{"formula": "hexagonal MnSe2", "sg": "P6_3/mmc", "xc": "optB88-vdW", "remark": "not the ground state; doubtful", "volume of the conventional unit cell [Å³]": 120.0, "number of formula units Z": 2, "volume per atom [Å³]": 20.00}
{"formula": "T′-CuNd2O4", "xc": "r2SCAN meta-GGA", "cell volume (Z = 2) [Å³]": 191.1}